{"compound": "HfSiS", "space_group": "P4/nmm", "method": "DFT-r2SCAN", "electrical resistivity of a square nanowire 8 nm wide at 300 K (r2SCAN) [uOhm cm]": 56.8}
{"compound": "NbZn2Ga", "space_group": "P4_2/mmc", "method": "DFT-r2SCAN", "electrical resistivity of a square nanowire 8 nm wide at 300 K (r2SCAN) [uOhm cm]": 26.7}
{"compound": "V2ZnC", "space_group": "R-3m", "method": "DFT-r2SCAN", "electrical resistivity of a square nanowire 8 nm wide at 300 K (r2SCAN) [uOhm cm]": 53.3}
{"compound": "ordered MgCuGe0.5Si0.5", "space_group": "P4/nmm", "method": "DFT-r2SCAN", "electrical resistivity of a square nanowire 8 nm wide at 300 K (r2SCAN) [uOhm cm]": 18.7}
{"compound": "hafnium monosilicide", "space_group": "Cmcm", "method": "DFT-r2SCAN", "electrical resistivity of a square nanowire 8 nm wide at 300 K (r2SCAN) [uOhm cm]": 32.7}
{"compound": "LaNiSi3", "space_group": "I4mm", "method": "DFT-r2SCAN", "electrical resistivity of a square nanowire 8 nm wide at 300 K (r2SCAN) [uOhm cm]": 23.3}
{"compound": "Zr2Si2AsTe", "space_group": "P4/nmm", "method": "DFT-r2SCAN", "electrical resistivity of a square nanowire 8 nm wide at 300 K (r2SCAN) [uOhm cm]": 42.9}
{"compound": "Ti3Tc3BP2", "space_group": "P-62m", "method": "DFT-r2SCAN", "electrical resistivity of a square nanowire 8 nm wide at 300 K (r2SCAN) [uOhm cm]": 70.6}